First-principles data

## Li2CdSn in Fm-3m
r²SCAN results
energy above hull (E_hull): 39 meV per atom
cohesive energy per atom: 2.19 eV per atom
electronic DOS g(E_F): 0.30 per eV per atom
bare linear specific-heat coefficient γ_b: 2.80 mJ/(mol K²)
ρ_calc: 5.47 g/cm3
E_form (SOC): -0.324 eV per atom